GGA-PBEsol predicts that a Pt dopant on a Pd site (PtPd) in PbPdTh (F4̄3m, cubic) (1/8 substitution) has a substitution energy of -0.49 eV.
HSE predicts that an Au dopant on a Mg site (AuMg) in ordered Cs₀.₅Rb₀.₅MgBi (P4mm, tetragonal) (1/8 substitution) (remark: doubtful: it includes the strain energy of another functional's geometry) has a substitution energy of 1.44 eV.
HSE predicts that a Sb dopant on a Sn site (SbSn) (8-fold site) in Sn₃PtBa (I4mm, tetragonal) (1/15 substitution) has a substitution energy of -0.04 eV.
vdW-DF-cx gives an Au dopant on a Pt site (AuPt) in Pd₂PtBa₄ (I4̄2d, tetragonal) (1/4 substitution) (remark: doubtful: it includes the strain energy of another functional's geometry) a substitution energy of 0.21 eV.